Computed values

When Co3(PO4)4 in P2_1/c is calculated with r²SCAN+U, the dNN(P–O) is 1.51 Å and the dNN(Co–O) is 1.81 Å.

When K3Ga3As4 in Pnna is calculated with r²SCAN+rVV10, the distance to the convex hull is 0.0 meV per atom, the cohesive energy is 3.00 eV/atom and the mass density is 3.99 g/cm³.

We ran r²SCAN on Sm2Cr2C3 in C2/m and found that its shear modulus of elasticity is 65.0 GPa, its Young modulus is 170 GPa, its Poisson's ratio (μ) is 0.31, its mass density is 7.40 g/cm³, its bulk modulus −V(∂P/∂V) is 144 GPa and its universal elastic anisotropy (AU) is 0.84.

We ran r²SCAN on CaCu5 in R32 and found that its compression modulus is 90 GPa.

When ordered Si0.5Ge0.125Sn0.375 in Pmm2 (under biaxial strain of -0.8% in the (010) plane) is calculated with PBEsol, the density of states N(E) averaged over approximately EF ± 0.2 eV is 0.046 states/eV per atom, the strain-induced change in total energy is 1.420 meV per atom and the avg. in-plane stress (+ = tension) is -1.119 GPa.

We ran r²SCAN on Cu3(TeO3)Cl3 in P-1 and found that its second-order elastic constant C44 is 16.4 GPa, its second-order elastic constant C55 is 13.6 GPa, its second-order elastic constant C66 is 16.2 GPa, its second-order elastic constant C14 is 2.2 GPa, its second-order elastic constant C15 is 3.2 GPa and its second-order elastic constant C16 is 11.2 GPa.

When ordered Cd0.5Zn0.5Te0.5Se0.5(11-20) surface in R3m (outermost layer CdZnTeSe, subsurface CdZnTeSe, from the bulk band edges) is calculated with r²SCAN+rVV10, the surface IP is 5.6 eV.

We ran r²SCAN with spin–orbit coupling on electrons in La2Ag2O2TeSe in P4mm and found that its maximum PF/τ at 300 K is 2.1 ×10¹⁰ W/(m K² s), its maximum PF/τ at 600 K is 6.4 ×10¹⁰ W/(m K² s) and its maximum PF/τ at 900 K is 11 ×10¹⁰ W/(m K² s).

When ScAu2Ga4 in R-3m is calculated with SevenNet-0 (machine-learned potential) (remark: doubtful: it relaxed to a cell whose proportions differ from the given one's by over 8%), the elastic constant C11 is 97.09 GPa, the elastic constant C12 is 76.41 GPa, the elastic constant C13 is 68.93 GPa, the elastic constant C33 is 96.23 GPa and the elastic constant C44 is -1.06 GPa.

When rutile (TiO2) is calculated with PBEsol (remark: doubtful: two programs disagree under PBEsol), the lowest Γ-point phonon frequency excluding acoustic modes (imaginary reported as negative) is 66.31 cm⁻¹.

When orthoenstatite-type MgGeO3 is calculated with r²SCAN, the compression modulus is 118 GPa. Experimentally, MgGeO3 (ilmenite, R-3) has a bulk modulus of 195 GPa (powder, isothermal, diamond anvil cell XRD).

We ran r²SCAN on ZrTi2O in Cc and found that its mass density is 5.59 g/cm³, its energy above the convex hull of competing phases is 85 meV per atom, its cohesive energy is 5.95 eV/atom and its density of states at the Fermi level is 0.39 per eV per atom.

When antiperovskite La3InO ([110] axis strained uniaxially by +2.25%) is calculated with r²SCAN, the lowest Γ-point phonon frequency excluding acoustic modes (imaginary reported as negative) is 77.63 cm⁻¹.

We ran r²SCAN on SrCu2Se2 in P-3m1 and found that its theoretical minimum direct band gap is 0.95 eV.

When Sr3SnO in P63/mmc is calculated with r²SCAN+rVV10, the average volume per atom is 28 Å³ per atom.

When La12Co6Au in Im-3 is calculated with r²SCAN, the La 5d PDOS at EF (states/eV/La atom) is 0.77, the La 4f PDOS at EF (states/eV/La atom) is 0.083, the Co 3d PDOS at EF (states/eV/Co atom) is 0.66 and the Au 5d PDOS at EF (states/eV/Au atom) is 0.046.